Computed values

Calculations on monoclinic Sc<sub>5</sub>O<sub>7</sub> in C2/m, No. 12 with r²SCAN with the coupling to phonons yield a Sommerfeld constant γ from r2SCAN of 4.30 mJ/(mol K²).
With r²SCAN with the coupling to phonons, we obtain for cubic La<sub>4</sub>HgTe<sub>3</sub> in Pm-3m, No. 221 a Sommerfeld constant γ from r2SCAN of 16.36 mJ/(mol K²).